When FePt₂Cu in P4/mmm is calculated with r2SCAN, the volume is 13.7 Å³/atom.

We ran r2SCAN on Ca₂Ga₅Al₃ in P4̄m2 and found that its unscreened plasma energy of free electrons is 4.76 eV, its least unscreened plasma energy over polarisations is 2.30 eV, its lowest plasmon is 13.43 eV, its sunlight absorbed by an opaque piece is 37 %, its daylight through a 10 nm film is 13 % and its width of hyperbolic range is 0.32 eV.

We ran r2SCAN on Au4InGaSn2 in Imma and found that its colour CIELAB (L*) is 93, its colour CIELAB (a*) is -1, its colour CIELAB (b*) is -2 and its colour CIELAB (C*) is 2.

When Ba₈Rh₃O in R3̄m is calculated with r2SCAN+rVV10, the bulk modulus is 15 GPa.